formula, symmetry, functional, volume [Å³ per atom]
MgGeN₂, R3̄m, GGA-PBEsol, 9.5